First-principles data

| formula | symmetry | case | functional | remark | result |
|---|---|---|---|---|---|
| RuTi$_{2}$ | Cmcm, orthorhombic | - | r²SCAN | - | imaginary part of the interband dielectric function at 3 eV 23; imaginary part of the interband dielectric function at 5 eV 13 |
| AlCl3 | R-3c | - | r²SCAN | - | shear modulus μ 37 GPa; modulus of elasticity 86 GPa |
| amorphous Ga0.7Ba0.3O1.35 on Si | - | - | r²SCAN with hybrid band edges | a learned potential made the glass; this method failed its lab check | conduction-edge offset (Ga$_{0.7}$Ba$_{0.3}$O$_{1.35}$ relative to Si) 0.167 eV; valence-edge offset (barrier for holes) 3.78 eV |
| Bi$_{4}$O$_{11}$Ta$_{2}$ | P$\bar{1}$, triclinic | electron carriers | r²SCAN + spin-orbit coupling | - | (PF/τ)_max (300 K) 6.8 ×10¹⁰ W/(m K² s); (PF/τ)_max (600 K) 9.9 ×10¹⁰ W/(m K² s); (PF/τ)_max (900 K) 11 ×10¹⁰ W/(m K² s) |